DFT (PBE) gives Mg2Hf3Ta2O13 (space group C2/m) a unit cell volume (40 atoms) of 541.2 Å³. DFT (PBEsol) gives Mg2Pd10Al3Ga (space group Amm2) a conventional cell volume of 464.8 Å³ and a number of atoms in the cell of 32. MACE-MPA-0 (machine-learned potential) predicts that Ni3Pd (space group P-6m2) has a unit cell volume (4 atoms) of 48.91 Å³. PET-MAD-S 1.6 (machine-learned potential) predicts that TlIn (space group P4/mmm) has a volume of the conventional unit cell of 57.09 Å³, a number of atoms in the cell of 2 and a volume per atom of 28.55 Å³. PET-OMAD-S (machine-learned potential) gives NbPtGa (space group P-62m) a conventional cell volume (Z = 3) of 140.7 Å³. r2SCAN+D3(BJ) predicts that MnNbS4 (space group P2/m) has a unit cell volume (6 atoms) of 118.3 Å³ and a volume per atom of 19.72 Å³. DFT (PBE) predicts that CsBaClI2 (space group Pmmm) has a unit cell volume (Z = 1) of 261.7 Å³. r2SCAN+rVV10 gives Ac2Al2I (space group P-3m1) a unit cell volume (10 atoms) of 353.0 Å³ and a volume per atom of 35.30 Å³.